DFT results

Task: estimate the PBEsol result for In5AlNP5 (Cm).
Answer: unit cell volume 544.0 Å³ and number of formula units Z 2

Task: estimate the r²SCAN result for CsY₂TlTe₄ (cesium yttrium thallium telluride) (P6̄m2).
Answer: unit cell volume 298.9 Å³ and number of atoms in the cell 8

Q: What does r²SCAN give for B₂EuS₄ (P2₁/c)?
A: The unit cell volume (Z = 4) is 519.7 Å³.

Task: estimate the r²SCAN result for VRuAs (vanadium ruthenium arsenide) (F4̄3m).
Answer: unit cell volume 190.1 Å³ and number of formula units Z 4